Calculated properties

TaPbSe2 in P-6m2, No. 187 / LAK / unit-cell volume 103.8 Å³ / number of formula units Z 1 / volume per atom 25.96 Å³
Hf3Si2 in P4/mbm, No. 127 / r²SCAN / cell volume (Z = 2) 179.4 Å³
AlInSc2N4 in Pm, No. 6 / WC / cell volume (8 atoms) 107.9 Å³
Ag2Cu3 in P4/nmm, No. 129 / r²SCAN / volume of the unit cell (10 atoms) 138.0 Å³ / volume per atom 13.80 Å³
vanadium digermanide (VGe2) in Fddd, No. 70 / r²SCAN / cell volume 348.3 Å³ / number of formula units Z 8 / volume per atom 14.51 Å³
Li2NiTiO4 in I-4m2 / r²SCAN / cell volume V 137.9 Å³ / number of atoms in the cell 16
Pd2CoIrSc4 in R-3m, No. 166 / MACE-MPA-0 (machine-learned potential) / unit cell volume (hexagonal axes) 407.8 Å³ / number of atoms in the cell 24
B-Ta2O5 in C2/c / r2SCAN+D3(BJ)-ATM / volume of the conventional unit cell 332.9 Å³ / number of formula units Z 4
MgHfIrAl in F-43m / GGA-PBEsol / conventional cell volume 258.0 Å³ / number of formula units Z 4
B1 silver bromide / r²SCAN / conventional cell volume (Z = 4) 193.4 Å³
GaInP2 in R3m, No. 160 / GGA-PBE / cell volume (hexagonal axes) 567.0 Å³ / number of formula units Z 6
AlCoGe in P4/nmm, No. 129 / r2SCAN+rVV10 / cell volume 83.72 Å³ / number of atoms in the cell 6 / volume per atom 13.95 Å³
Sr5CaAg4In2 in C2/m / HSE06 / unit cell volume (24 atoms) 745.1 Å³
Y4As3N in Pm-3m, No. 221 / HSE12 / unit-cell volume 178.0 Å³ / number of atoms in the cell 8
CdSnS in P3m1 / r²SCAN / conventional cell volume (Z = 1) 71.70 Å³
BiLaRa2O6 in C2/m, No. 12 / GGA-PBEsol / conventional cell volume (Z = 2) 345.3 Å³
Sr2CuZn2 in C2/m / r2SCAN+rVV10 / volume of the unit cell 522.2 Å³ / number of atoms in the cell 20 / volume per atom 26.11 Å³
Bi2SbS in R-3m, No. 166 / vdW-DF2 / conventional cell volume (hexagonal axes) 389.7 Å³ / number of atoms in the cell 12
Ru2Ta in I4/mmm, No. 139 / r2SCAN+rVV10 / unit-cell volume 89.70 Å³ / number of formula units Z 2 / volume per atom 14.95 Å³
Ti2W3Ta2 in R-3m, No. 166 / AM05 / unit cell volume (hexagonal axes) 340.9 Å³ / number of atoms in the cell 21
NbVO4 in Cmmm, No. 65 / SevenNet-0 (machine-learned potential) / unit cell volume (12 atoms) 140.6 Å³ / volume per atom 11.72 Å³
Zn6Co6Y in Immm, No. 71 / r²SCAN / unit cell volume 351.5 Å³ / number of formula units Z 2
Zr3Sr2O8 in C2/m, No. 12 / HSE06 / volume of the unit cell 398.4 Å³ / number of formula units Z 2 / volume per atom 15.32 Å³
Mo3NbTaHf in Cmm2, No. 35 / r²SCAN / unit cell volume (12 atoms) 205.8 Å³
SrPdSn2 in Pnma / PET-OMAD-S (machine-learned potential) / unit cell volume (Z = 4) 387.4 Å³
GaInPAs in Pmm2, No. 25 / MACE-MPA-0 (machine-learned potential) / cell volume 100.5 Å³ / number of atoms in the cell 4 / volume per atom 25.13 Å³
GaFe6Mn in P-6m2, No. 187 / GGA-PBEsol (remark: doubtful) / unit-cell volume 86.47 Å³ / number of atoms in the cell 8 / volume per atom 10.81 Å³
Al2ZrHf in Amm2, No. 38 / PET-OMAD-S (machine-learned potential) / unit cell volume 150.9 Å³ / number of formula units Z 2 / volume per atom 18.87 Å³
Al3Ga2In2P7 in I-4m2, No. 119 / r²SCAN / volume of the unit cell (Z = 2) 610.0 Å³
Ti3Sr2O8 in C2/m, No. 12 / TPSS / volume of the conventional unit cell 351.9 Å³ / number of formula units Z 2
VTiS2 in P-31m, No. 162 / r²SCAN / unit-cell volume (12 atoms) 169.1 Å³
Ga4Ni4YLaMg2 in C2/m, No. 12 / r²SCAN / unit cell volume 415.9 Å³ / number of atoms in the cell 24 / volume per atom 17.33 Å³